La₂AgGeSe₅ (Cmc2₁, orthorhombic) was studied in r2SCAN+rVV10, where its Drude plasma energy ħΩ_p equals 2.12 eV, its root-mean-square Fermi velocity equals 8.98 ×10⁵ m/s, its ρ0λ product equals 99.3 ×10⁻¹⁶ Ω m², its minimum plasma energy ħω_p equals 0.10 eV, its maximum Drude plasma frequency equals 3.65 eV and its best-axis ρλ equals 33.3 ×10⁻¹⁶ Ω m².
Sr2GeO4 (P-3m1) was studied in r²SCAN, where its enthalpy of formation equals -2.62 eV/atom.
a Mo₂SiGe₃(010) slab (Cm, monoclinic) (film 9.8 angstroms in thickness) was studied in r2SCAN+D3(BJ), where its work function Φ equals 4.70 eV.
YPt₉Al₂ (P4/mmm, tetragonal) was studied in r²SCAN, where its unscreened plasma energy of the conduction electrons equals 3.76 eV, its minimum principal-axis bare plasma energy ħω_p,min equals 2.90 eV, its lowest bulk plasmon energy equals 20.66 eV, its solar-weighted absorptance of an optically thick sample equals 41 %, its visible transmittance T_vis at a film thickness of 10 nm equals 13 % and its bandwidth of hyperbolic dispersion equals 0.00 eV.
Within r2SCAN+rVV10, the (021) surface of CsAgBr2 (Cmcm) (ending in Br over Ag) is found to have an occupied surface-state level above the bulk VBM of 0.18 eV and an average surface stress (fxx + fyy)/2 (positive in tension) of -0.1 N/m.
PbLa₂I₂ (P3̄m1, trigonal) was studied in r2SCAN+rVV10, where its computed min. direct gap equals 0.57 eV and its computed fundamental gap including spin–orbit effects equals 0.10 eV.
Within r²SCAN, K₂AgIrCl₆ (P3̄m1, trigonal) (-0.5% uniaxial deformation along [11̄00]) (remark: without LO-TO splitting) is found to have a top zone-centre optical mode of 319 cm^-1.
a film of K on InAlAs₂(001) was studied in r2SCAN with HSE06 band edges (remark: this method failed a lab check: a barrier's change between two contacts on one III–V crystal; this method failed a lab check: a barrier's change between two nitrides or other such compounds on Si or Ge), where its n-type SBH equals 0.755 eV and its p-type SBH equals 0.605 eV.
Within r2SCAN+rVV10 with HSE06 band edges, magnesium-site praseodymium in zinc-blende MgTe (remark: further charges may be stable) is found to have an emission FWHM at 300 K for hole capture in charge state 0 of 0.25 eV.
Y6CoTe2 (Amm2) was studied in r2SCAN+rVV10, where its largest sphere-integrated spin magnetic moment equals 1.27 μB.
Sr₂Rh₃PdSb₄ (P4̄m2, tetragonal) was studied in r²SCAN, where its enthalpy of formation equals -0.79 eV/atom.
Within r²SCAN, TaV₂B (Cmcm, orthorhombic) is found to have a ⟨ε2^inter⟩ (800–2500 nm) of 42.
Within r²SCAN, an YSc₂Mg₆(112̄0) slab (P6/mmm, hexagonal) (outermost layer Mg (out of 3 Mg), subsurface 2 Mg (out of 3 Mg) and YSc₂) is found to have a surface energy γ of 1.11 J/m2.
Within r2SCAN+rVV10, the (102) surface of CuBe2InTe4 (I-42m) is found to have a surface energy γ of 0.50 J/m2.
Within r²SCAN, KHC₄O₄Cl₂ (P1, triclinic) (remark: signs depend on the cell's orientation) is found to have a d23 coefficient for second-harmonic generation of -0.07 pm/V, a d12 coefficient for second-harmonic generation of 0.03 pm/V, a d14 coefficient for second-harmonic generation of 0.02 pm/V and a d16 coefficient for second-harmonic generation of 0.02 pm/V.
Within r²SCAN, LaNiPN (P4/nmm, tetragonal) is found to have a ⟨ε2^inter⟩ (800–2500 nm) of 9.1.
K3SnSb3 (Cm) was studied in r2SCAN+rVV10, where its E_above_hull equals 14 meV/atom, its cohesive energy Ec equals 2.58 eV/atom, its crystal density equals 3.83 g/cm^3 and its formation energy with SOC equals -0.495 eV/atom.
Within r²SCAN, Ta6NbW (Cmmm) is found to have a stiffness matrix element C11 of 292 GPa, a stiffness matrix element C12 of 167 GPa, a stiffness matrix element C13 of 168 GPa, a stiffness matrix element C22 of 298 GPa, a stiffness matrix element C23 of 168 GPa and a stiffness matrix element C33 of 296 GPa.
Within HSE, Pb2AuCuS2F2 (P-4m2) (remark: doubtful: it includes the strain energy of another functional's geometry) is found to have an enthalpy of formation of -1.01 eV/atom.
Within r2SCAN+rVV10, Ge5Te6 (C2/m) is found to have a number of electrons in occupied 4s states per Ge atom of 1.8, a germanium 4s band centre (filled states only, Fermi level at zero) of -7.61 eV, a number of electrons in occupied 4p states per Ge atom of 2.3, a number of electrons in occupied 5s states per Te atom of 1.8, a tellurium 5s band centre (filled states only, Fermi level at zero) of -11.17 eV and a number of electrons in occupied 5p states per Te atom of 4.1.
Y₂PdSb₂ (P6₃mc, hexagonal) was studied in r2SCAN+rVV10, where its N(EF) including spin-orbit coupling equals 0.10 per eV per atom.
Zinc-site lithium in RbZn₂(BO₃)Cl₂ (R32, rhombohedral) (optimal growth conditions for forming the defect) was studied in r2SCAN with HSE06 band edges (remark: further charges may be stable), where its defect formation energy of the 0 charge state for EF at the valence band edge equals 1.58 eV and its defect formation energy of the -1 charge state for EF at the valence band edge equals 3.33 eV.
Within r²SCAN, Ti₂TaSn (Cmcm, orthorhombic) (remark: metallic, and in good metals electrons carry most of the heat) is found to have an electronic thermal conductivity from the Wiedemann–Franz law at 300 K of 12 W m⁻¹ K⁻¹, a bulk modulus divided by modulus of rigidity of 2.25, a longitudinal acoustic velocity of 5.01 km/s, a transverse sound velocity of 2.65 km/s, a mean sound speed of 2.96 km/s, a Debye temperature of 337 K and a κ_min of 0.84 W m⁻¹ K⁻¹.
HfZn2Ga2 (Cmcm) was studied in r²SCAN, where its average volume per atom equals 16.0 Å³ per atom.
Within r2SCAN + SOC, Rb₂S₃ (Cmc2₁, orthorhombic) is found to have an undoped thermopower S at 900 K with relaxation time inversely proportional to the DOS of -918 μV K⁻¹.
Within r2SCAN+U, NaSr2PuO6 (P21/c) is found to have an E_above_hull of 0.0 meV/atom and a crystal density of 6.09 g/cm^3.
In2PaTaO8 (Cmmm) was studied in HSE, where its computed min. direct gap equals 4.58 eV, its computed fundamental gap including spin–orbit effects equals 4.46 eV and its computed lowest direct energy gap with spin–orbit effects equals 4.46 eV.
Within r2SCAN+U, SrCdMn₂F₈ (Cmmm, orthorhombic) is found to have a net magnetization of 0.00 μ_B/atom.
Sb-121 Moessbauer spectrometry of AgSbF₆ (Ia3̄, cubic) was studied in r²SCAN, where its Sb Mössbauer isomer shift with respect to InSb equals 9.72 mm/s, its quadrupolar coupling constant at the Sb nucleus equals 0.28 mm/s, its EFG Vzz (Sb) equals -0.64 ×10²¹ V/m² and its ηQ(Sb) equals 0.00.
A vacancy on the sulfur sublattice in Ag₂Ga₂SeS₃ (C2, monoclinic) (Wyckoff site 4c, atomic coordinates 0.25, 0.23, 0.29) was studied in r2SCAN with HSE06 band edges, where its number of unpaired electrons in the +2 charge state equals 0.00, its number of unpaired electrons in the 0 charge state equals 0.00 and its number of unpaired electrons in the -1 charge state equals 1.
Fr₃P₂ (C2/c, monoclinic) was studied in r2SCAN+rVV10, where its mean Bader charge on francium atoms equals 0.68 e and its mean Bader charge on phosphorus atoms equals -1.02 e.
Within r²SCAN, CsGdRu₄Si₄ (P4/mmm, tetragonal) is found to have an average surface energy of the equilibrium crystal shape of 0.72 J/m2, an area fraction of the dominant facet family in the Wulff shape of 70 %, a flatness of the equilibrium crystal shape of 4.43, an elongation of the equilibrium crystal shape of 1, a Wulff shape sphericity Ψ of 0.65 and a formation energy at a particle size of 5 nm of -0.431 eV/atom.